Calculated properties

| formula | space group | theory | magnetic moment [μ_B/atom] |
|---|---|---|---|
| orthorhombic Ga5PtV6 | Immm, no. 71 | r²SCAN | 0.00 |